[MS2] ordered ScSe0.5S0.5 (No. 160): volume of the conventional unit cell (hexagonal axes, 12 atoms) = 226.7 Å³, volume per atom = 18.89 Å³